compound  symmetry  case  method  result  measured
ZrMoSe4  Cm  sheet, 2 layers  HSE06+D3(BJ)  calculated minimum vertical band gap 0.765 eV  -
RaSr2Se3  P-3m1  +2% biaxial strain in the (11-20) plane  M05-2X  calculated minimum vertical band gap 5.480 eV  -
Mg2Pb5S5Se2  #8  -1% uniaxial strain parallel to [010]  hybrid DFT (HSE06)  calculated minimum vertical band gap 1.310 eV  -
Al2GeSe  #122  -  DD-r²SCANH  calculated minimum vertical band gap 2.122 eV  -
SeZn  #136  -  LDA (VWN)  calculated minimum vertical band gap 1.174 eV  SeZn (zincblende, F-43m): band gap 2.67 eV
AgAlSe2  R-3m  -  r²SCAN+D3(BJ)  calculated minimum vertical band gap 0.808 eV  AgAlSe2 (chalcopyrite, I-42d): band gap 2.55 eV
Al2Ga3InN6  #5  (100)-oriented surface, thickness t = 14.4 Å  DFT (r2SCAN)  calculated minimum vertical band gap 2.043 eV  -
O4SrW  #141  in the BaWO4 lattice  LAK  calculated minimum vertical band gap 4.851 eV  -
BaBi2S4  #166  -  HSE12  calculated minimum vertical band gap 1.923 eV  -
H4K2Zn  #139  -  DFT (LDA)  calculated minimum vertical band gap 2.479 eV  -
ilmenite-type O3TiZn  -  -  DFT (r2SCAN)  calculated minimum vertical band gap 3.482 eV  band gap 3.06 eV
B3InN4  #115  -  r²SCAN+D3(BJ)  calculated minimum vertical band gap 1.881 eV  -
Mg2CdZn2Se5  R3m  +1.5% biaxial strain in the (0001) plane  GW (G0W0 from r²SCAN)  calculated minimum vertical band gap 2.426 eV  -
Ba2O6SeZn  #225  -  HSEsol+SOC  calculated minimum vertical band gap 1.357 eV  -
C18H4I4N4S4  P-1  at 6 GPa  hybrid DFT (HSE06)  calculated minimum vertical band gap 1.790 eV  -
AgLiO2  #53  in the PdAgO2 lattice  DFT (r2SCAN)  calculated minimum vertical band gap 1.130 eV  -
NaTlS2  R-3m  -  hybrid DFT (HSE06)  calculated minimum vertical band gap 1.722 eV  -
2H delafossite AgAlO2  -  +2.25% uniaxial strain parallel to [1-100]  OFR2  calculated minimum vertical band gap 2.677 eV  -
InSbSeTe2  #166  sheet, 1 layer thick  HSE06+D3  calculated minimum vertical band gap 1.224 eV  -
Li2SnGeSe4  Cm  on the lattice of Li2SnGeS4  hybrid DFT (HSE06)  calculated minimum vertical band gap 1.663 eV; mh* (harmonic average over directions) 0.267 mₑ  -
BrI2InSn  #8  -  B1WC  calculated minimum vertical band gap 2.049 eV  -
LiNOZr  #59  -  hybrid DFT (HSE06)  calculated minimum vertical band gap 2.935 eV  -
Sr2PbSnO6  P21/c  at 12 GPa  HSE12  calculated minimum vertical band gap 3.358 eV  -
GeTe2  #14  in the SiTe2 lattice  HSEsol+SOC  calculated minimum vertical band gap 0.917 eV  -